Calculated properties

Na2CO3 (C2/m) by HSE06+D3 => magnetic moment 0.00 μB per formula unit
WNi2Ir2 (C2/m, #12) by DFT (r2SCAN) => total spin moment 0.73 μB per formula unit
tetragonal KN3 (I4/mcm, #140) by r²SCAN+rVV10 => total magnetic moment 0.00 μB per formula unit
Mg2AlSi2 (P-3m1, #164) by DFT (r2SCAN) => magnetic moment per formula unit 0.00 μB
MnRuPtAl (F-43m, #216) by r²SCAN+SOC (remark: other calculations of this phase find no net moment) => magnetic moment 4.07 μB per formula unit
YMnFeB2 (I-4m2, #119) by DFT (r2SCAN) => net moment 0.00 μB/formula unit
Y2VTe5 (C2/m, #12) by r²SCAN+rVV10 (remark: the magnetic order is undecided) => total spin moment per formula unit 0.00 μB
Zr9O10 (Pnma, #62) by DFT (r2SCAN) => total spin moment 0.00 μB/formula unit
Sc2GeN (P6_3/mmc, #194) by DFT (r2SCAN) => magnetic moment 0.00 μB per formula unit
LaZnGa (P6_3/mmc, #194) by DFT (PBEsol) => M_tot per f.u. 0.00 Bohr magnetons
CaGa2Ge2O8 (P-1, #2) by DFT (r2SCAN) => magnetic moment 0.00 μB per formula unit
HfZrO (Pmn21) by DFT (r2SCAN) => magnetic moment 0.00 μB/formula unit
PdSbO4 (P2_1/c, #14) by DFT (r2SCAN) => net magnetic moment 0.00 μB/formula unit
Y2Fe3RuGe4 (C222) by DFT (r2SCAN) (remark: another spin order may be lower) => net magnetic moment 5.71 μB/formula unit
Ca8Mn8ZrSi7O32 (Cm) by hybrid DFT (HSE06) => magnetic moment 0.00 μB per formula unit
YNi2In (Pmma) by r²SCAN+rVV10 => magnetic moment per formula unit 0.00 μB
MgB2O4 (C2/c, #15) by DFT (r2SCAN) => total magnetic moment 0.00 μB/formula unit
ZnAlGeN3 (I-42d, #122) by DFT (r2SCAN) => magnetic moment 0.00 μB per formula unit
inverse spinel CoGa2O4 (Imma, #74) by DFT (PBEsol) (remark: in its own antiferromagnetic order) => M_tot per f.u. 0.00 Bohr magnetons
La3NiAlO7 (P6_3, #173) by DFT (r2SCAN) (remark: the magnetic order is undecided) => net magnetic moment 2.00 μB/formula unit
cubic BAs by hybrid DFT (HSE06) => total magnetic moment per formula unit 0.00 μB
FeIrPt6 (I4/mmm, #139) by WC (remark: other calculations of this phase find no net moment) => net magnetic moment 4.38 μB/formula unit
RbGeBr3 (Ama2) by r²SCAN+rVV10 => magnetic moment 0.00 μB per formula unit
Y5P4 (I4/m, #87) by DFT (r2SCAN) => total spin moment per formula unit 0.00 μB